Calculated properties

| Compound | Space group | Case | Theory | Remark | Result |
|---|---|---|---|---|---|
| trigonal Br7Pu3Se | P3m1, #156 | - | r2SCAN+rVV10 | - | electron density-of-states effective mass 12 m₀; conduction band effective density of states Nc at 300 K 1.1e+21 per cm³; ΔE to next CB (same spin) 0.00 eV; energy of the opposite-spin conduction band minimum above the CBM 1.67 eV; hole density-of-states effective mass 21 m₀; effective density of states in the valence band at 300 K 2.4e+21 per cm³ |
| cubic Bi3O11Ru3 | Pn-3, #201 | - | r²SCAN | - | total magnetic moment per atom 0.04 μB per atom |
| Sr5In | Pnma | (010) surface | r²SCAN | on (010), nearest to Sr | r2SCAN activation energy for N2 dissociation from the gas phase 0.01 eV |
| triclinic O9P3Ru | P-1, #2 | - | r²SCAN | - | stiffness coefficient c11 74.3 GPa; stiffness coefficient c12 9.2 GPa; stiffness coefficient c13 18.2 GPa; stiffness coefficient c22 49.5 GPa; stiffness coefficient c23 3.3 GPa; stiffness coefficient c33 73.3 GPa |
| hexagonal B2CeRu3 | P6/mmm, #191 | - | r²SCAN | - | shear modulus 111 GPa; modulus of elasticity in tension 289 GPa; ν 0.30; theoretical density 9.79 g/cc; B 240 GPa; A^U 0.08 |
| CuGa4 | Cmcm | - | r²SCAN | metallic, and in good metals electrons carry most of the heat | bulk-to-shear modulus ratio 3.25; longitudinal sound velocity 3.98 km s⁻¹; transverse elastic wave velocity vt 1.86 km s⁻¹; Debye-averaged speed of sound 2.09 km s⁻¹; ΘD 243 K; κph,min 0.65 W/(m K) |
| cubic Co5MnSe8 | F-43m, #216 | - | r²SCAN | - | single-axis rms displacement u_rms (Co, 0 K) 0.039 Å; single-axis rms displacement u_rms (Mn, 0 K) 0.044 Å; single-axis rms displacement u_rms (Se, 0 K) 0.038 Å |
| rock-salt calcium oxide | Fm-3m, #225 | calcium vacancy (V_Ca) | r2SCAN with HSE06 band edges | - | emission FWHM at 300 K for electron capture in charge state -1 0.58 eV |
| β-AsLiO6U | - | - | r²SCAN | - | bulk elastic modulus 49 GPa |
| LiInS2 | Pna21 | at 300 K | r²SCAN | - | 50% thermal conductivity accumulation frequency 37 cm^-1; 90% thermal conductivity accumulation frequency 91 cm^-1 |
| trigonal Mn2O6Ti | P-31m, #162 | - | PBEsol+SOC | not the ground state | highest spin magnetic moment among all atomic sites 2.643 μ_B; maximum absolute site-resolved orbital moment m_orb 0.020 μ_B |
| monoclinic Mn2Rb2S6U | C2/m, #12 | - | r2SCAN+rVV10 | - | magnetization 0.41 T; spin polarization of the density of states at the Fermi level 100 % |
| orthorhombic Mo2Re2TaTi | Imm2, #44 | 1/1 superlattice | r²SCAN | - | mean density of states in a window of roughly ±0.4 eV centred on EF 0.996 states/eV per atom |
| Ba12Cu6Al | Im-3 | - | r²SCAN | - | shear modulus 9.2 GPa; modulus of elasticity in tension 22.6 GPa; ν 0.23; theoretical density 4.55 g/cc; B 13.8 GPa; A^U 0.10 |
| MgPdIn4 | Cmcm | - | r²SCAN | - | worst-axis ρ0λ 26.2 ×10⁻¹⁶ Ω m² |
| monoclinic F5LuMg | C2/c, #15 | - | HSE | - | theoretical VBM–CBM gap 9.36 eV |